ScAgGe (P-62m) was studied in r²SCAN, where its heat capacity Cv at 50 K equals 22.5 J/(mol K), its heat capacity Cv at 100 K equals 49.8 J/(mol K), its heat capacity Cv at 200 K equals 66.9 J/(mol K), its heat capacity Cv at 298 K equals 71.1 J/(mol K), its heat capacity Cv at 600 K equals 73.8 J/(mol K) and its heat capacity Cv at 1000 K equals 74.4 J/(mol K).